Simulation summary

optB86b-vdW gives 1T-HfSe2 a sliding barrier ΔE_slide of 2.90 meV/Å² and an interlayer sliding barrier (at the harder gap if there are two) of 2.90 meV/Å². r²SCAN+rVV10 predicts that AgCrP2S6 (P2/c, No. 13) has a sliding barrier ΔE_slide of 2.19 meV/Å². r²SCAN+rVV10 predicts that GdIn6GaSe20 (P21, No. 4) has a sliding barrier ΔE_slide of 2.91 meV/Å² and an interlayer sliding barrier (at the harder gap if there are two) of 2.91 meV/Å². r²SCAN predicts that TaNi2Te2 (Pnma) has a sliding barrier ΔE_slide of 0.60 meV/Å² and an interlayer sliding barrier (at the harder gap if there are two) of 0.60 meV/Å².